Formula & Space group & Functional & Result \\
\hline
ε-zirconium(II) hydride & I4/mmm & r2SCAN & volume of the conventional unit cell 54.93 Å³; number of formula units Z 2 \\
intermetallic LaZnGa & P63mc & r2SCAN & unit cell volume (Z = 2) 138.8 Å³ \\
intermetallic Hf4PtZn & Cmmm & HISS & unit cell volume (Z = 2) 235.4 Å³ \\
aluminium sulphide & R-3c & PBEsol & unit cell volume (hexagonal axes) 512.5 Å³; number of atoms in the cell 30; volume per atom 17.08 Å³ \\
B31 nickel monosilicide & - & revPBE+D3 & unit cell volume (8 atoms) 92.56 Å³ \\
potassium uranium technetium oxide (K2UTcO6) & P-6m2 & r2SCAN & cell volume 307.8 Å³; number of formula units Z 2 \\
indium gallium aluminum phosphide (InGa4AlP6) & Pmm2 & HSE06 & volume of the conventional unit cell 254.5 Å³; number of formula units Z 1 \\
cobalt scandium aluminum oxide (CoScAlO4) & R3m & r²SCAN+U & unit-cell volume (hexagonal axes, Z = 3) 227.4 Å³; volume per atom 10.83 Å³ \\